Computed values

ThH2Br2 [R-3m]
functional: r2SCAN+rVV10 shifted to the HSE06 gap
absorption threshold for vertical transitions at α = 1 μm⁻¹: 4.22 eV
theoretical onset energy in excess of the band gap E_g: 0.51 eV
absorption threshold for vertical transitions at α = 10 μm⁻¹: 4.33 eV
589 nm absorption coefficient due to k-conserving transitions: 0.00 per μm
ideal solar conversion efficiency of a 0.5 micron thick PV cell without phonon-assisted absorption: 0.0 %

K2SiSe3 [C2/m]
functional: r2SCAN+rVV10 shifted to the HSE06 gap
absorption threshold for vertical transitions at α = 1 μm⁻¹: 3.41 eV
theoretical onset energy in excess of the band gap E_g: 0.64 eV
absorption threshold for vertical transitions at α = 10 μm⁻¹: 4.19 eV
589 nm absorption coefficient due to k-conserving transitions: 0.00 per μm
ideal solar conversion efficiency of a 0.5 micron thick PV cell without phonon-assisted absorption: 1.6 %